First-principles data

[r2SCAN+rVV10 with HSE06 band edges] ordered Mg₀.₅Cd₀.₅Te [Cm, #8], cobalt dopant on a magnesium site (Co_Mg), Wyckoff position 2a (0.25, 0, 0.75): zero-phonon line for hole capture in charge state -1 = 1.82 eV, Franck–Condon relaxation energy on hole trapping by the -1 charge state = 0.19 eV, mean phonon energy of the q → q + 1 hole-capture transition with q = -1 = 18 meV, Huang–Rhys factor S (lower bound, hole capture, q = -1) = 10.6, classical NMP hole-capture barrier (initial charge state -1) = 3.56 eV, luminescence peak if a centre of charge -1 captures a hole radiatively = 1.63 eV
[r2SCAN+rVV10 with HSE06 band edges] ordered AgIn₀.₅Ga₀.₅Te₂ [I-4, #82], fluorine dopant on a tellurium site (F_Te): zero-phonon line for hole capture in charge state 0 = 0.75 eV, Franck–Condon relaxation energy on hole trapping by the 0 charge state = 0.52 eV, mean phonon energy of the q → q + 1 hole-capture transition with q = 0 = 14 meV, Huang–Rhys factor S (lower bound, hole capture, q = 0) = 36.3, classical NMP hole-capture barrier (initial charge state 0) = 0.02 eV
[r2SCAN with HSE06 band edges] KB₂₁H₁₈ [C2, #5], vacancy on the boron sublattice (V_B), 4c site (0.24, 0.19, 0.37): zero-phonon line for hole capture in charge state -1 = 2.81 eV, Franck–Condon relaxation energy on hole trapping by the -1 charge state = 0.74 eV, mean phonon energy of the q → q + 1 hole-capture transition with q = -1 = 82 meV, classical NMP hole-capture barrier (initial charge state -1) = 1.43 eV, luminescence peak if a centre of charge -1 captures a hole radiatively = 2.06 eV, 300 K emission peak width (FWHM) for capture of a VBM hole by the -1 charge state = 0.61 eV
[r2SCAN with HSE06 band edges] Y₆SeO₁₂ [R-3, #148], chlorine dopant on an oxygen site (Cl_O), 18f site, fractional coordinates 0.04, 0.18, 0.89: E_ZPL (electron capture, initial charge 0) = 1.96 eV, Franck-Condon shift dFC for capture of an electron by a center of charge 0 = 1.43 eV, average vibrational quantum for electron capture by a centre of charge 0 = 53 meV, lower bound on the HR factor for electron capture at charge 0 = 26.8, classical electron capture barrier ΔEb (initial charge 0) = 0.05 eV